U₂LiRbS₅ (space group I4/mcm) was studied in r²SCAN, where its distance to the convex hull equals 8 meV atom⁻¹, its cohesive energy Ec equals 4.88 eV atom⁻¹, its mass density equals 5.79 g/cm^3 and its heat of formation with spin-orbit effects included equals -1.763 eV atom⁻¹. Within a dielectric-dependent hybrid with spin–orbit coupling, the β-(InₓGa₁₋ₓ)₂O₃ (x = 0.125)–β-(AlₓGa₁₋ₓ)₂O₃ (x = 0.625) heterointerface grown on β-Ga₂O₃(010) (remark: this method failed a lab check: barrier for holes) is found to have an Ev(β-In₀.₂₅Ga₁.₇₅O₃) - Ev(β-Al₁.₂₅Ga₀.₇₅O₃) of 0.0318 eV.